Computed values

Sr5SnSe6 in C2/m by r2SCAN+rVV10 => average Bader volume of Sr 19.4 Å^3, average Bader volume of Sn 25.0 Å^3, average Bader volume of Se 39.5 Å^3